Calculated properties

Within DFT (PBE), tetragonal Fe4Co3Pd (space group P4/mmm, #123) (remark: another spin order may be lower) is found to have a total magnetic moment per formula unit of 17.02 μB.